According to r²SCAN, Al8FO27Ta6 (space group P1, No. 1) has a number of electrons in occupied 3p states per Al atom of 0.6, an occupied Al 3p band center relative to the valence band maximum of -4.05 eV, a number of electrons in occupied 5d states per Ta atom of 2.3, an occupied Ta 5d band center relative to the valence band maximum of -3.79 eV, a number of electrons in occupied 2p states per O atom of 5.0 and an occupied O 2p band center relative to the valence band maximum of -2.56 eV.
At the r²SCAN+rVV10 level, AuI3K (space group P21/c, No. 14) shows a conduction-band effective mass of 0.32 m0.
At the HSE06+SOC level, conduction-band electrons in CuNbO3 (space group P21/c, No. 14) shows a thermopower S with 1e+18 carriers/cm³ at 300 K of -544 uV/K, a thermopower S with 1e+19 carriers/cm³ at 300 K of -347 uV/K, a thermopower S with 1e+20 carriers/cm³ at 300 K of -167 uV/K and a thermopower S with 1e+21 carriers/cm³ at 300 K of -78 uV/K.
At the r²SCAN shifted to the HSE06 gap level, CsAgTiF6 (space group P312) shows a direct absorption onset at α = 1 μm⁻¹ of 4.69 eV, a calculated absorption onset relative to the band gap of 0.00 eV, a direct absorption onset at α = 10 μm⁻¹ of 4.78 eV, a direct contribution to the absorption coefficient at 589 nm of 0.00 per μm and a maximum theoretical PV efficiency for a 0.5-micrometer-thick absorber (direct absorption only) of 0.0 %.
According to HSE06, Br4LiRbZn (space group P21/m, No. 11) has a calculated Eg^dir of 4.75 eV and a calculated Eg (with SOC) of 4.70 eV.
At the r²SCAN+U level, AsCrMnO6 (space group P42nm, No. 102) shows a number of electrons in occupied 3d states per Mn atom of 4.8, an occupied Mn 3d band center relative to the valence band maximum of -4.92 eV, a number of electrons in occupied 3d states per Cr atom of 4.0, an occupied Cr 3d band center relative to the valence band maximum of -2.46 eV, a number of electrons in occupied 4s states per As atom of 0.6 and an occupied As 4s band center relative to the valence band maximum of -10.69 eV.
According to r²SCAN+SOC, holes in AuGa5Te8 (space group C2) (remark: The undoped crystal's own electrons and holes change the coefficient by 10 μV/K or more up to 10¹⁸ per cm³ at 300 K, up to 10¹⁹ at 600 K and up to 10²⁰ at 900 K, and the second set's often at heavier doping and lower temperature too. Those values, of which some even have their sign reversed, hang on the gap, and on giving electrons and holes the same relaxation time. r2SCAN usually makes a gap too narrow. HSE06 gives these bands a gap of 0.44 eV) has a maximum power factor per unit relaxation time (PF/τ) for Seebeck magnitudes ≥ 100 μV/K at 300 K of 7.1 ×10¹⁰ W/(m K² s).
At the r²SCAN with the gap of HSE06, with independent particles level, Al2GaN3 (space group Cmc21, No. 36) shows a film k at 193 nm of 0.23 and a refractive index n of the film at 193 nm of 2.64.
At the r²SCAN level, a (0001) slab of CuPt2 (space group R-3m, No. 166) (13.2 Å slab) shows a density of states N(E) averaged over approximately EF ± 0.2 eV of 0.911 states/eV per atom.
At the r²SCAN+SOC level, conduction-band electrons in Cu2GeHgS3Se (space group Cm, No. 8) (remark: The undoped crystal's own electrons and holes change the coefficient by 10 μV/K or more up to 10¹⁸ per cm³ at 600 K and up to 10¹⁹ at 900 K, and the second set's often at heavier doping and lower temperature too. Those values hang on the gap, and on giving electrons and holes the same relaxation time. r2SCAN usually makes a gap too narrow. HSE06 gives these bands a gap of 0.95 eV) shows a thermopower S with 1e+18 carriers/cm³ at 900 K of -101 uV/K, a thermopower S with 1e+19 carriers/cm³ at 900 K of -134 uV/K and a thermopower S with 1e+20 carriers/cm³ at 900 K of -120 uV/K.
According to r²SCAN+rVV10, R-3 Ba2BiSbO6(0001) on P63/mmc MoTe2(0001) has a work of interfacial separation of 0.286 J m-2, a minimum interfacial distance of 3.49 Å and an interface dipole Δ of -0.334 eV.
At the r²SCAN+rVV10 level, Bi2Sb2Se3Te3 (space group R3m, No. 160) shows an ab-plane effective electron mass of 0.20 m0 and a me* along c of 0.37 m0.
According to r²SCAN, BNb2Si (space group P63/mmc, No. 194) has a volume per atom of 14 Å³ per atom.
According to r²SCAN+U, CrO24P6Ta3 (space group R3, No. 146) has a shear modulus of 46.7 GPa, a Young modulus of 114 GPa, a lateral contraction ratio ν of 0.22, a calculated density of 4.07 g/cm³, a K of 65.7 GPa and a universal elastic anisotropy (AU) of 1.4.
At the r²SCAN level, Na2LiCe3S6 (space group C2/m) shows an effective hole mass parallel to b of 20 m0 and a hole effective mass along the a axis of 20 m0.
At the r²SCAN with HSE06 band edges level, the HfB2/3C-SiC(110) metal-semiconductor junction (remark: this method failed its lab check) shows a φBn of 0.82 eV and a φBp of 1.40 eV.
At the r²SCAN level, BaO3Sn2 (space group C2, No. 5) shows a heat of formation of -2.0 eV atom⁻¹.
At the r²SCAN level, VRu2Rh5 (space group Fmm2) shows an ε1 at 633 nm of -15 and an imaginary part of the dielectric function at 633 nm of 47.
At the r²SCAN level, HfW4Zr (space group F-43m, No. 216) shows a volume-specific absorption cross-section σ_abs/V of a small sphere in H₂O (400–700 nm) of 9.3 μm²/μm³ and a volume-specific absorption cross-section σ_abs/V of a small sphere in H₂O (700–1350 nm) of 3.3 μm²/μm³.
According to r²SCAN, LiRuSiV (space group P4/nmm, No. 129) has a volume per atom of 13 Å³ per atom.
In experiments on FeKNaO10Si4 (P-1), the density is 2.74 g/cm³ (phenaxite, single crystal). According to r²SCAN+U, fenaksite (FeKNaO10Si4) has a shear modulus of 31.8 GPa, a Young modulus of 79.6 GPa, a lateral contraction ratio ν of 0.25, a calculated density of 2.77 g/cm³, a K of 42.9 GPa and a universal elastic anisotropy (AU) of 2.1.
According to r²SCAN+rVV10, C7H5FN3S4 (space group P-421m, No. 113) has an EFG Vzz (F) of 27.8 ×10²¹ V/m² and a ηQ(F) of 0.16.
At the r²SCAN+rVV10 level, BrIn3La5 (space group P63/mcm, No. 193) shows a maximum local moment m_max of 0.20 μ_B, a μ_0M_s of 0.00 T, a magnitude of the spin polarization at the Fermi level of 0.00 % and an energetic preference for ferromagnetism over the lowest-lying alternative ordering of -11 meV per magnetic atom.
According to r²SCAN, a dilute Ga solute in Ta3Ge (space group I-4) (remark: it replaces Ge) has an enthalpy of solution at saturation of 0.17 eV and a solute-induced volume change of 0.4 Å³ per solute atom.
At the r²SCAN level, Hg3Sn3Th2 (space group Pmmm, No. 47) shows a DOS at the Fermi level (SOC included) of 0.55 per eV per atom.
According to r²SCAN+rVV10 shifted to the HSE06 gap, K2HgAuCl6 (space group C2/m) has a refractive index extrapolated to infinite wavelength of 2.03, a clamped-ion dielectric permittivity ε(∞) of 4.12, a real part of the complex refractive index at 589 nm of 1.72, an optical anisotropy Δn in the long-wavelength limit of 0.409, an optical anisotropy Δn (589 nm) of 0.763 and a direct absorption onset at α = 1 μm⁻¹ of 1.56 eV.
At the r²SCAN+rVV10 level, Au2SiTe4 (space group I-42m, No. 121) shows an average interband dielectric loss factor ε″ over the 800–2500 nm band of 18.
At the HSE06+SOC level, p-type transport in Aurivillius-phase Bi2CaO9Ta2 (space group Cmc21, No. 36) shows a thermopower S with 1e+18 carriers/cm³ at 600 K of 811 uV/K, a thermopower S with 1e+19 carriers/cm³ at 600 K of 613 uV/K, a thermopower S with 1e+20 carriers/cm³ at 600 K of 415 uV/K and a thermopower S with 1e+21 carriers/cm³ at 600 K of 221 uV/K.
At the r²SCAN level, Pt3Tm5 (space group P63/mcm, No. 193) shows a Tm 5d contribution to N(EF) in states per eV per Tm atom of 0.92 and a Pt 5d contribution to N(EF) in states per eV per Pt atom of 0.14.
At the optB88-vdW level, post-perovskite CaO3Ru shows a density of states N(E) averaged over approximately EF ± 0.4 eV of 0.739 states/eV per atom.
At the r²SCAN+U level, MnO8TaV2 (space group Cmmm, No. 65) shows an EFG Vzz (Mn) of 4.72 ×10²¹ V/m², a ηQ(Mn) of 0.14, a magnitude of the Mn quadrupole coupling constant of 37.6 MHz, a frequency of the uppermost Mn NQR line of 11.3 MHz, an EFG Vzz (Ta) of -17.8 ×10²¹ V/m² and a ηQ(Ta) of 0.69.
At the r²SCAN level, CoMoP (space group Pnma, No. 62) shows a volume per atom of 12 Å³ per atom.